Simulation summary

* cubic Fe2AlGe (Fm-3m, cubic): DFT (r2SCAN) (remark: metallic, and in good metals electrons carry most of the heat) Pugh's ductility index (B/G) 1.10, P-wave velocity VP 5.98 km/s, shear wave velocity 3.83 km/s, mean sound velocity vm 4.21 km/s, T_Debye 551 K, minimum phonon thermal conductivity 1.5 W/mK
* monoclinic Ca2ScSbO6 (P2_1/c, monoclinic), substitutional Si impurity at the Sb site: r2SCAN with HSE06 band edges (remark: further charges may be stable) no. of unpaired e⁻ (charge 0) 1, no. of unpaired e⁻ (charge -1) 0.00
* orthorhombic NbZnAl (Imma, orthorhombic): DFT (r2SCAN) niobium electric field gradient (Vzz) 2.14 ×10²¹ V/m², asymmetry parameter of the electric field gradient at Nb 0.63, absolute value of the nuclear quadrupole coupling constant of niobium 16.5 MHz, highest zero-field quadrupole resonance frequency of the Nb nuclei 2.67 MHz, zinc electric field gradient (Vzz) 1.36 ×10²¹ V/m², asymmetry parameter of the electric field gradient at Zn 0.57
* tetragonal Zr5CoZn4 (P4/mmm, tetragonal): DFT (r2SCAN) ρλ figure of merit along the worst transport axis 46.8 ×10⁻¹⁶ Ω m², spin polarization of the current 12 %
* orthorhombic GdTe3 (Cmcm, orthorhombic): r2SCAN+rVV10 dNN(Te–Te) 3.06 Å, minimum gadolinium–tellurium bond distance d_min 3.20 Å
* tetragonal NaAlGe (P4/nmm, tetragonal): DFT (r2SCAN) shear modulus of elasticity 26.7 GPa, Young's modulus E 66.2 GPa, negative ratio of transverse to axial strain 0.24, volumetric mass density 3.22 g/cm³, B 41.0 GPa, A^U 0.39
* Ag5ZnGa (P4/mmm): DFT (r2SCAN) interband ε2 at 0.5 eV 82, interband ε2 at 0.75 eV 35, interband ε2 at 1 eV 18, interband ε2 at 1.25 eV 10, interband ε2 at 1.5 eV 7.5, interband ε2 at 2 eV 4.7
* monoclinic Ta12WO33 (C2, monoclinic): DFT (r2SCAN) Bader partial charge averaged over Ta sites 3.06 e, Bader partial charge averaged over W sites 3.01 e, Bader partial charge averaged over O sites -1.20 e
* orthorhombic RbBaZnF6 (Imma, orthorhombic): hybrid DFT (HSE06) theoretical electronic band gap 1.60 eV
* columbite CaNb2O6, (110) surface plane, top layer O, then O and Nb, from the bulk band edges: hybrid DFT (HSE06) surface EA 3.21 eV
* HfNb3Sn2C2 (P3m1): DFT (r2SCAN) number of electrons in occupied 5p states per Sn atom 2.7, normalized first moment of the occupied Sn 5p projected density of states about EF -3.63 eV, number of electrons in occupied 2p states per C atom 3.2, normalized first moment of the occupied C 2p projected density of states about EF -4.51 eV
* ScHf2ZrN4 (P2/m), neutral Hf vacancy (site 1 of 2), 32-atom cell: r2SCAN+SOC N(E) within ~0.4 eV of EF 0.229 states/eV per atom